Simulation summary

DFT (r2SCAN) predicts that Ca3Si9B36C [R3m] (300 K) has a cubic anharmonic force as a percentage of the harmonic force at classical thermal displacements of 12, a four-phonon scattering as a percentage of all scattering of heat-carrying phonons of 1 and a coherence contribution to lattice thermal conductivity in percent of 1.

r²SCAN+rVV10 gives Ba2ZnS3 [Pnma] (600 K) a cubic anharmonic force as a percentage of the harmonic force at classical thermal displacements of 29, a four-phonon scattering as a percentage of all scattering of heat-carrying phonons of 8 and a coherence contribution to lattice thermal conductivity in percent of 17.